{"formula": "Rb2GeF6", "sg": "P63mc", "xc": "r²SCAN", "germanium electric field gradient (Vzz) [×10²¹ V/m²]": 0.42, "electric field gradient asymmetry η at the germanium nucleus": 0.00, "abs(CQ) for Ge [MHz]": 1.97, "highest NQR transition frequency for Ge [MHz]": 0.329}
{"formula": "trigonal BCeO5Si", "sg": "#144", "xc": "r2SCAN+U", "mean onsite force constant of the cerium atoms [N/m]": 185, "mean onsite force constant of the silicon atoms [N/m]": 746, "mean onsite force constant of the boron atoms [N/m]": 495, "mean onsite force constant of the oxygen atoms [N/m]": 338}
{"formula": "monoclinic As2CY6", "sg": "#14", "xc": "r²SCAN", "incompressibility [GPa]": 64}
{"formula": "orthorhombic Sr5Tl3", "sg": "#69", "xc": "AM05", "mean density of states in a window of roughly ±0.4 eV centred on EF [states/eV per atom]": 1.071}
{"formula": "rhombohedral BiSiTe3", "sg": "#148", "case": "at 600 K", "xc": "r2SCAN+rVV10", "phonon thermal conductivity [W m⁻¹ K⁻¹]": 1.0, "isotopically pure κph [W m⁻¹ K⁻¹]": 1.0, "κ_lat (grain size 100 nm) [W m⁻¹ K⁻¹]": 0.79, "lattice thermal diffusivity αL [mm²/s]": 0.86, "constant-volume heat capacity [MJ/(m³ K)]": 1.21, "Cv-weighted anharmonic phonon linewidth as % of frequency": 3.9}
{"formula": "La2ZnSi", "sg": "Amm2", "xc": "PET-OMAD-S (machine-learned potential)", "lowest optical-branch frequency at the BZ center (negative for an imaginary mode) [cm^-1]": 90.62}
{"formula": "Rb2EuBr5", "sg": "Pnma", "xc": "r2SCAN+rVV10", "mean energy of the filled bromine 4p states measured from the valence band edge [eV]": -1.15}
{"formula": "CsPdPuCl6", "sg": "P312", "xc": "r2SCAN+U", "magnitude of the Pd spin magnetic moment with spin-orbit coupling [μ_B]": 1.23, "magnitude of the Pu spin magnetic moment with spin-orbit coupling [μ_B]": 4.52, "total spin magnetic moment with spin-orbit coupling [μB per formula unit]": 2.86}
{"formula": "rhombohedral AlF3(10-14) on a layered antiperovskite Na4OI2(001) substrate", "xc": "r2SCAN+rVV10", "work of separation (WoS) [J m-2]": 0.35, "shortest distance across the interface [Å]": 2.19, "interfacial dipole energy [eV]": 1.11}
{"formula": "orthorhombic CaGaSiSr", "sg": "#38", "case": "neutral point defect V_Sr, 28-atom cell, from the pure elements", "xc": "r²SCAN", "formation energy [eV]": 2.9}
{"formula": "orthorhombic FHg2Rb", "sg": "#63", "xc": "r2SCAN+rVV10", "distance to the convex hull [meV/atom]": 132, "cohesive energy of the solid [eV atom⁻¹]": 2.13, "density [g/cc]": 7.59, "formation energy per atom including spin-orbit coupling [eV atom⁻¹]": -1.299}
{"formula": "hexagonal CeInPd", "sg": "#189", "xc": "r²SCAN", "ΔEf [eV atom⁻¹]": -0.8}
{"formula": "hexagonal HMgN", "sg": "#175", "case": "point defect Sc_Mg, site 6j at 0.07 0.43 0", "xc": "r2SCAN with HSE06 band edges", "remark": "further charges may be stable", "transition level ε(+1/0) measured from the VBM [eV]": 3.39, "transition level ε(+1/0) measured down from the CBM [eV]": 0.12}
{"formula": "monoclinic Br6InK2Pu", "sg": "#14", "xc": "r2SCAN+rVV10", "dNN(Pu–Br) [Å]": 2.86, "dNN(In–Br) [Å]": 3.19, "dNN(K–Br) [Å]": 3.25}
{"formula": "orthorhombic Cl3Cs2F2Zn", "sg": "#38", "xc": "SevenNet-l3i5 (machine-learned potential)", "average volume per atom [A^3/atom]": 29}
{"formula": "USe2O7", "sg": "P-1", "xc": "r2SCAN+rVV10 shifted to the HSE06 gap", "refractive index for 589 nm light polarised at an angle of 41° to the b-axis": 1.84, "refractive index n for 589 nm light polarised almost normal to the a–b plane": 1.88, "index of refraction at 37° to the a-axis for a wavelength of 589 nm": 1.92}